Calculated properties

Formula & Symmetry & Theory & ω$_{LO}$,max [cm^-1] \\
\hline
monoclinic NaZn(CO$_3$)(OH) & Pc, No. 7 & r²SCAN & 3417 \\
LiHoS2 & R-3m & r²SCAN & 362 \\
rhombohedral CrMoO$_3$ & R-3, No. 148 & r²SCAN+U and HSE06 & 696 \\
rhombohedral IrO$_6$Y$_3$ & R-3, No. 148 & r²SCAN & 647 \\